Simulation summary

HSE predicts that Cu4Si5S8 in I-4m2 has a computed band gap of 2.25 eV.
r²SCAN gives TiW in Cmmm a density of 11.9 g/cm³.